Simulation summary

We ran r²SCAN+rVV10 on RbLiSiP2 [P4222] and found that its cell volume (20 atoms) is 452.8 Å³ and its volume per atom is 22.64 Å³.